{"compound": "Cd1 Mg1 Se4", "space_group": "P2_1/c", "method": "r2SCAN+rVV10", "unit cell volume [Å³]": 279.4, "number of formula units Z": 2}
{"compound": "AuRhIn2", "space_group": "P4/mmm", "method": "HSE06", "unit cell volume [Å³]": 71.65, "number of atoms in the cell": 4}
{"compound": "moganite (silica)", "method": "r2SCAN+rVV10", "unit cell volume [Å³]": 437.3, "number of atoms in the cell": 36}
{"compound": "In1 Ni5", "space_group": "Cmmm", "method": "r2SCAN", "volume of the conventional unit cell (Z = 2) [Å³]": 143.3, "volume per atom [Å³]": 11.94}
{"compound": "Au7 Cu4 Ge1", "space_group": "P4/mmm", "method": "r2SCAN", "unit cell volume (Z = 1) [Å³]": 185.2, "volume per atom [Å³]": 15.43}
{"compound": "B2 Dy1 Tc1", "space_group": "Pnma", "method": "r2SCAN", "volume of the unit cell [Å³]": 201.0, "number of formula units Z": 4}
{"compound": "Ba1 Li2 Sn1 Te4", "space_group": "I-42m", "method": "r2SCAN+rVV10", "unit cell volume (16 atoms) [Å³]": 531.4}
{"compound": "RhTe6Br3", "space_group": "R-3c", "method": "r2SCAN+rVV10", "cell volume (hexagonal axes, Z = 6) [Å³]": 1853, "volume per atom [Å³]": 30.89}
{"compound": "Cd1 Pb2 S1 Se2", "space_group": "P-3m1", "method": "r2SCAN+rVV10", "cell volume [Å³]": 154.9, "number of formula units Z": 1, "volume per atom [Å³]": 25.82}
{"compound": "calcium thioaluminate (CaAl2S4)", "space_group": "I422", "method": "LDA", "volume of the conventional unit cell (14 atoms) [Å³]": 284.8, "volume per atom [Å³]": 20.34}
{"compound": "As2 Hf1 Si2 Zr1", "space_group": "P4mm", "method": "SevenNet-l3i5 (machine-learned potential)", "unit cell volume (6 atoms) [Å³]": 107.2}
{"compound": "Cd1 Mg2 Te4 Zn1", "space_group": "R3m", "method": "HSE06", "volume of the unit cell (hexagonal axes) [Å³]": 790.5, "number of formula units Z": 3, "volume per atom [Å³]": 32.94}